compound  symmetry  theory  net magnetization [μ_B/atom]
Ni5(SeO3)4Br2  P-1  r2SCAN+U  0.0
Fe5Si  P-62m  DFT-PBEsol  0.7